monoclinic ordered Zr0.25Ti0.75V2 in Cm, #8 / DFT (r2SCAN) / mean Bader charge on zirconium atoms: 1.02 e / mean Bader charge on titanium atoms: 1.07 e / mean Bader charge on vanadium atoms: -0.53 e
orthorhombic Cs2Pt(CN)4 in Imma, #74 / DFT (r2SCAN) / heat of formation: -0.28 eV/atom
Mg3WN3 in Cmcm / DFT (r2SCAN) / G-modulus: 95.6 GPa / tensile modulus: 236 GPa / Poisson's ratio σ: 0.23 / calculated density: 6.17 g cm⁻³ / bulk modulus: 143 GPa / universal anisotropy index (5G_V/G_R + K_V/K_R − 6): 0.54
orthorhombic Y2Ga3Sn3 in Pmmm, #47 / DFT (r2SCAN) / ⟨V_Bader⟩(Y): 16.3 Å3 / ⟨V_Bader⟩(Ga): 22.0 Å3 / ⟨V_Bader⟩(Sn): 27.4 Å3
monoclinic HgWO3F2 in P21/m, #11 / DFT (r2SCAN) / ΔE_hull: 0.0 meV per atom / cohesive energy per atom: 4.72 eV/atom / calculated density: 7.30 g cm⁻³ / energy of formation including the spin-orbit interaction: -2.034 eV/atom
monoclinic Cs3PaSn2S6 in C2/m, #12 / r2SCAN+rVV10 / principal component of the electric field gradient at the protactinium site: 19.8 ×10²¹ V/m² / EFG asymmetry parameter η at the Pa site: 0.12 / principal component of the electric field gradient at the tin site: -0.96 ×10²¹ V/m² / EFG asymmetry parameter η at the Sn site: 0.67
Pnma GeSe(001) on P-1 HfZrO4(001) [baddeleyite (001)] / r2SCAN+rVV10 / ideal work of separation: 0.493 J m-2 / shortest interatomic distance across the interface: 2.01 angstrom / interfacial dipole energy: -0.00631 eV
Ir(001)/polar orthorhombic hafnia-structured HfO2(100) interface / r2SCAN+rVV10 (remark: this method failed a lab check: a work of adhesion's change between two substrates) / ideal work of separation: 1.97 J m-2 / work of adhesion (limited to the metal's work of cohesion): 1.97 J m-2 / Young's contact angle: 116 °
cubic ordered In0.75Ga0.25P in P-43m, #215, interstitial P / r2SCAN with HSE06 band edges / number of unpaired electrons per defect of charge +1: 0.00 / number of unpaired electrons per defect of charge 0: 1 / number of unpaired electrons per defect of charge -1: 0.00
triclinic C8H18Cl2N6O4Pt in P-1, #2 / r2SCAN+rVV10 / calculated energy gap: 3.27 eV
amorphous Zr60Ba40 oxide / r2SCAN+rVV10 (remark: a learned potential made the glass) / harmonic vibrational heat capacity per unit mass at 500 K: 0.440 kJ/(kg K) / harmonic vibrational heat capacity per unit mass at 600 K: 0.451 kJ/(kg K)
orthorhombic BaB3C2N in Pmma, #51 / DFT (r2SCAN) / G-modulus: 56 GPa / tensile modulus: 145 GPa
CaCu2Au10 in Fmmm / DFT (r2SCAN) / ε″ (interband, 0.5 eV): 96 / ε″ (interband, 0.75 eV): 60 / ε″ (interband, 1 eV): 41 / ε″ (interband, 1.25 eV): 26 / ε″ (interband, 1.5 eV): 15 / ε″ (interband, 2 eV): 8.5
HfNbRh6 in P-6m2 / DFT (r2SCAN) / Hf 5d projected DOS at the Fermi level (states/eV per Hf atom): 0.85 / Nb 4d projected DOS at the Fermi level (states/eV per Nb atom): 1.13 / Rh 4d projected DOS at the Fermi level (states/eV per Rh atom): 0.65
cubic Lu3TlC in Pm-3m, #221, free carriers (electrons) / r2SCAN+SOC (remark: The undoped crystal's own electrons and holes change the coefficient by 10 μV/K or more up to 10²⁰ per cm³ at 300 K, up to 10²⁰ at 600 K and up to 10²¹ at 900 K, and the second set's often at heavier doping and lower temperature too. Those values hang on the overlap, and on giving electrons and holes the same relaxation time. r2SCAN can close a real gap. HSE06 gives these bands no gap) / Seebeck coefficient α for a doping density of 1e+18/cm³ at room temperature: -64 uV/K / Seebeck coefficient α for a doping density of 1e+19/cm³ at room temperature: -68 uV/K / Seebeck coefficient α for a doping density of 1e+20/cm³ at room temperature: -72 uV/K / Seebeck coefficient α for a doping density of 1e+21/cm³ at room temperature: -29 uV/K
trigonal YSiBO5 in P31, #144 / DFT (r2SCAN) / bulk-to-shear modulus ratio: 2.00 / longitudinal wave velocity: 8.28 km s⁻¹ / transverse acoustic velocity: 4.54 km s⁻¹ / average sound velocity: 5.06 km s⁻¹ / Debye temperature T_D: 689 K / κ_L,min: 2.0 W/mK
pyrochlore calcium pyrotantalate / DFT (r2SCAN) / energy offset between the first and second valence bands: 0.00 eV
hexagonal TiTaGeC in P-6m2, #187 / DFT (r2SCAN) / ⟨V_Bader⟩(Ti): 9.3 Å3 / ⟨V_Bader⟩(Ta): 13.1 Å3 / ⟨V_Bader⟩(Ge): 20.3 Å3 / ⟨V_Bader⟩(C): 12.1 Å3
tetragonal NbFe2Ni9 in P4/mmm, #123 / DFT (r2SCAN) / ⟨V_Bader⟩(Nb): 12.0 Å3 / ⟨V_Bader⟩(Fe): 10.2 Å3 / ⟨V_Bader⟩(Ni): 11.4 Å3
Ta2Nb2C3 in R3m, 4 + 4 superlattice / r2SCAN+SOC / average DOS within approximately ±0.4 eV of the Fermi level: 0.276 states/eV per atom
columbite manganese(II) niobate / r2SCAN+U / valence-band separation E_v1 − E_v2 within the VBM spin channel: 0.00 eV
tetragonal AlGaAs2(100) [zincblende (110)]/tetragonal ZnGa2Te4(100) / r2SCAN+rVV10 with HSE06 band edges / VBO (film − the substrate): 0.03 eV / CBO (film − the substrate): 0.24 eV
I41/amd Sn(100) on Pnma LaBO3(011) / r2SCAN+rVV10 / shortest interatomic distance across the interface: 2.27 angstrom / interfacial dipole energy: 1.23 eV
orthorhombic Cd2CoO4 in Fddd, #70 / DFT (r2SCAN) / calculated density: 6.19 g cm⁻³ / energy relative to competing phases: 133 meV per atom / cohesive energy per atom: 3.69 eV/atom
hexagonal disodium diselenide in P63/mmc, #194 / HSE06+SOC / Seebeck coefficient S of the undoped material at 900 K: -400 uV/K
hexagonal Ru(0001)/cubic KBr(100) Schottky contact / r2SCAN+rVV10 with HSE06 band edges (remark: this method failed a lab check: a barrier's change between two metals on one substrate) / φ_Bn: 1.81 eV / φ_Bp: 3.71 eV
BaSrAgSb in F-43m / r2SCAN+rVV10 / B_0: 35 GPa
orthorhombic chromium orthoniobate in Pbcn, #60 / r2SCAN+U shifted to the HSE06 gap / static refractive index n(0): 2.38 / electronic dielectric constant: 5.68 / real part of the complex refractive index at 589 nm: 2.49 / Δn (long-wavelength limit): 0.051 / birefringence (λ = 589 nm): 0.067 / V_d: 17
tetragonal AgCd2AlS4 in I-42m, #121 / DFT-PBEsol / calculated energy gap: 1.28 eV
tetragonal tribarium silicate in I4/mcm, #140, N dopant on an O site, site 16l at 0.13 0.63 0.34, in the growth that favours it most / r2SCAN with HSE06 band edges / ΔE_f(q = +1) with the Fermi energy at the VBM: 2.05 eV / ΔE_f(q = 0) with the Fermi energy at the VBM: 1.69 eV / ΔE_f(q = -1) with the Fermi energy at the VBM: 3.19 eV
Y7Al2Te2 in Imm2 / DFT (r2SCAN) / Y 4d projected DOS at the Fermi level (states/eV per Y atom): 0.58 / Al 3p projected DOS at the Fermi level (states/eV per Al atom): 0.22 / Te 5s projected DOS at the Fermi level (states/eV per Te atom): 0.005 / Te 5p projected DOS at the Fermi level (states/eV per Te atom): 0.044
monoclinic FrAm2Cl8 in C2/m, #12 / r2SCAN+rVV10 / Am atomic magnetic moment μ(Am): 5.59 μB